Task: estimate the the study of a defect (r2SCAN+rVV10, along one configuration coordinate) result for the point defect Sb_Se in Cd₂Mg₂Se₃Te (C2, No. 5).
Answer: width of the defect's emission band at half its height, at 300 K 0.34 eV and defect's Huang-Rhys factor 16.6

Task: estimate the r2SCAN+U result for Mn₂Na₁₄O₉ (P3̄, No. 147).
Answer: net magnetic moment 0.40 μB/atom

Q: What does r2SCAN+DMFT at 600 K with a fixed double counting give for CCo₂ (Pnnm, No. 58)?
A: The magnetic ions' share of the states at the poorer edge of the gap by DMFT, taken as 0 if there is no gap or a wide band sets it is 0.00 %.

Q: What does HSEsol give for As₃Ga₂In₄Sb₃ (P3m1, No. 156)?
A: The calculated band gap is 0.00 eV.